formula; symmetry; system; experiment; functional; remark; result
Ca3AgSn12; P4/mmm; -; -; DFT-r2SCAN; -; "plasma energy 4.92 eV; vF,rms 8.42 ×10⁵ m/s; resistivity–mean free path product (ρλ) 18.7 ×10⁻¹⁶ Ω m²; smallest principal plasma frequency 4.66 eV; maximum plasma frequency 5.41 eV; product of bulk resistivity and mean free path (ρ0λ) along the optimal axis 16.9 ×10⁻¹⁶ Ω m²"
Ti2CdC; P6_3/mmc; -; -; SG4; -; formation energy from the elements -0.60 eV/atom
SmNiIn; P-62m; -; -; DFT-r2SCAN; -; "square root of the c-axis mean-square displacement (MSD) of Sm at 298 K 0.091 angstrom; r.m.s. amplitude of thermal vibration of Sm transverse to the c-axis at T = 298 K 0.094 angstrom; square root of the c-axis mean-square displacement (MSD) of Ni at 298 K 0.103 angstrom; r.m.s. amplitude of thermal vibration of Ni transverse to the c-axis at T = 298 K 0.103 angstrom; square root of the c-axis mean-square displacement (MSD) of In at 298 K 0.098 angstrom; r.m.s. amplitude of thermal vibration of In transverse to the c-axis at T = 298 K 0.089 angstrom"
Sc10O6Se9; C2/m; temperature: 300; -; DFT-HSE06; -; "BTE-calculated κ_latt in the direction of easiest heat flow at 300 K (DFT-HSE06) 3.94 W/m·K; isotopically pure mean κL at 300 K (HSE06, BTE) 3.54 W/m·K; 4-phonon scattering normalised by total scattering for heat-transporting modes at 300 K (phonon Boltzmann equation, HSE06 hybrid DFT) 4.7 %; phonon mean free path at 50% cumulative lattice thermal conductivity at 300 K (BTE, HSE06) 39.6 nm; aa component of the lattice thermal conductivity tensor at 300 K (phonon Boltzmann equation, DFT-HSE06) 3.60 W/m·K; κ_lat along the b axis at 300 K from the phonon Boltzmann equation in HSE06 2.97 W/m·K"
CaAs; P-62m; absolute temperature 600 K; -; r2SCAN+rVV10; -; "lattice thermal conductivity along the a axis within a single 100 nm grain 2.1 W/m·K; lattice thermal conductivity along the b axis within a single 100 nm grain 2.1 W/m·K; lattice contribution to the thermal conductivity along c within one grain of size 100 nm 2.0 W/m·K"
Co4AlS8; F-43m; -; -; DFT-r2SCAN; -; density 3.98 g cm⁻³
Os15PtSi16; R3; -; -; DFT-r2SCAN; -; formation energy from the elements -0.35 eV/atom
BiCr2TaO8; Cmmm; -; -; r2SCAN+U; -; "hole effective mass along [010] 1.9 m_0; effective mass of holes in the c direction 3.6 m_0; hole effective mass along the a axis 14 m_0"
Ti3O3N2; Cm; -; -; DFT-r2SCAN; signs depend on the cell's orientation; "piezoelectric coefficient d11 -0.6 pC/N; piezoelectric coefficient d12 -0.3 pC/N; piezoelectric coefficient d13 1.3 pC/N; piezoelectric coefficient d15 1.1 pC/N; piezoelectric coefficient d24 1.8 pC/N; piezoelectric coefficient d26 1.7 pC/N"
Ca5Ga2As6; Pbam; H_{i} center, defect formation energy minimized over growth conditions; -; r2SCAN with HSE06 band edges; further charges may be stable; "defect formation energy of the +1 charge state for EF at the valence band edge 1.21 eV; defect formation energy of the -1 charge state for EF at the valence band edge 1.67 eV"
FeVF6; R-3; -; -; r2SCAN+U; -; net magnetic moment μ 0.38 μ_B/atom
V4AlGeC2; P-6m2; -; -; DFT-r2SCAN; -; "shear modulus 129 GPa; Young's modulus E 317 GPa; transverse contraction ratio 0.23; density 5.77 g cm⁻³; bulk modulus 193 GPa; universal anisotropy 0.23"
BeSi4O9; P4_2; -; -; HSE06 with spin-orbit coupling where it matters, at 300 K; -; HSE06 electron DOS mass 0.52 m_0
MnAsS4; C2/m; -; -; r2SCAN+rVV10; -; "average frequency weighted by the Mn partial VDOS 241 cm⁻¹; average frequency weighted by the As partial VDOS 168 cm⁻¹; average frequency weighted by the S partial VDOS 249 cm⁻¹"
BaZn2Sb2; Pnma; (001)-oriented surface, Sb-terminated, with Zn beneath; -; r2SCAN+rVV10; -; surface energy σ 0.66 J/m^2
AgInSiSe4; I-4; absolute temperature 600 K; -; r2SCAN+rVV10; -; "lattice thermal conductivity along the a axis 0.68 W/m·K; κL,b 0.68 W/m·K; lattice thermal conductivity along [001] 0.75 W/m·K"
BaAg2SiSe4; I222; -; BaAg2SiSe4 (tetragonal, I-42m): density = 5.631 g/cm³ (calculated from X-ray cell); r2SCAN+rVV10; -; "distance to the convex hull 0.0 meV atom⁻¹; energy of cohesion 3.94 eV/atom; density 5.61 g cm⁻³"
Rb4Ge(P2S6)2; C2/c; -; -; r2SCAN+rVV10; -; "stiffness coefficient c11 22.8 GPa; stiffness coefficient c12 9.3 GPa; stiffness coefficient c13 7.3 GPa; stiffness coefficient c22 21.1 GPa; stiffness coefficient c23 11.2 GPa; stiffness coefficient c33 36.0 GPa"
Hf3Mn2Pt; P4/mmm; -; -; DFT-r2SCAN; -; formation energy from the elements -0.41 eV/atom
Rb3Na2RhF9; P-3m1; -; -; DFT-r2SCAN; -; "Rb 4p orbital occupancy per atom 6.0; band center ε_4p − E_VBM of occupied Rb states -7.98 eV; Rh 4d orbital occupancy per atom 6.6; band center ε_4d − E_VBM of occupied Rh states -3.54 eV; F 2p orbital occupancy per atom 5.7; band center ε_2p − E_VBM of occupied F states -2.62 eV"
YRhTe; F-43m; holes; -; HSE06+SOC; -; "maximum PF/τ at 300 K with a Seebeck coefficient of at least 100 μV/K in magnitude 4.2 ×10¹⁰ W/(m K² s); maximum PF/τ at 600 K with a Seebeck coefficient of at least 100 μV/K in magnitude 14 ×10¹⁰ W/(m K² s); maximum PF/τ at 900 K with a Seebeck coefficient of at least 100 μV/K in magnitude 33 ×10¹⁰ W/(m K² s)"
HfGeO4; Cmmm; Hf_{Ge}^{×} center, 24-atom supercell; -; DFT-r2SCAN; -; "average outward breathing displacement of the defect's nearest neighbours 0.123 angstrom; maximum displacement of a host atom from its unrelaxed position 0.150 angstrom"
Cs2GeSe4; C2/m; -; -; r2SCAN+rVV10 and r2SCAN; -; "hole Fröhlich coupling constant 2.98; binding energy of the hole polaron 43 meV; average ħω_LO 14 meV"
Sr8P5Cl; I-4; -; -; r2SCAN+rVV10; -; "ab-plane hole mass 0.91 m_0; effective mass of holes in the c direction 1.2 m_0"